Calculated properties

At the r2SCAN meta-GGA level, PaUCo2 intermetallic in P213 (remark: the magnetic order is undecided) shows a magnetic moment per formula unit of 0.23 μB. At the r2SCAN+rVV10 level, CdNaOF in P4/mmm shows a net moment of 0.00 μB/formula unit. According to MVS, the scandium titanium selenide Sc4TiSe3 in Cmmm (remark: not the ground state) has a net magnetic moment of 4.35 μB per formula unit. At the DFT (PBE) level, Mn4SiP8 in I41/a (remark: another spin order may be lower) shows a net moment of 4.43 μB/formula unit. According to r2SCAN meta-GGA, Pb2HgCrO6 in Cmc21 has a total moment μ_tot of 0.00 μB per formula unit. At the r2SCAN+U level, Cs2Pu3O8(SeO3)2 in P-1 shows a magnetic moment per formula unit of 6.00 μB. According to r2SCAN meta-GGA, Li5Sc4TiRh4TlSn5 in I-4 has a net moment of 0.00 μB/formula unit. According to r2SCAN+rVV10, Cd2Mg2Te3Se in C2 has a net magnetic moment per f.u. of 0.00 Bohr magnetons. At the r2SCAN+rVV10 level, the lithium lanthanum thorium telluride LiLa2Th2Te5 in R-3m shows a magnetic moment of 0.00 μB per formula unit. According to r2SCAN+U+rVV10, K2MnCl4 (potassium tetrachloromanganate(II)) in P21/c has a magnetic moment of 5.00 μB/formula unit. According to r2SCAN meta-GGA, Co5NiCu10 intermetallic in Amm2 (remark: another spin order may be lower) has a total magnetic moment per formula unit of 9.88 μB. At the r2SCAN+rVV10 level, the barium palladium silicide BaPdSi in P213 shows a net moment of 0.00 μB/formula unit.